Ba2NbOS3 [Immm]; r2SCAN; distance to the convex hull 56 meV/atom; cohesive energy 5.42 eV per atom; density of states at the Fermi level 0.20 per eV per atom; γ_bare 3.36 mJ/(mol K²); theoretical density 4.88 g/cc
triclinic La4FeAl [#2]; r2SCAN; distance to the convex hull 120 meV/atom; cohesive energy 4.05 eV per atom; density of states at the Fermi level 0.85 per eV per atom; γ_bare 12.00 mJ/(mol K²); theoretical density 5.88 g/cc
tetragonal Nb3W4Mo [#123]; r2SCAN; distance to the convex hull 35 meV/atom; cohesive energy 7.14 eV per atom; density of states at the Fermi level 0.47 per eV per atom; γ_bare 8.80 mJ/(mol K²); theoretical density 13.93 g/cc; E_form (SOC) -0.033 eV per atom
Pt5Al2Ge [Pbam]; r2SCAN; distance to the convex hull 95 meV/atom; cohesive energy 5.63 eV per atom; density of states at the Fermi level 0.40 per eV per atom; γ_bare 7.52 mJ/(mol K²); theoretical density 15.4 g/cc; E_form (SOC) -0.662 eV per atom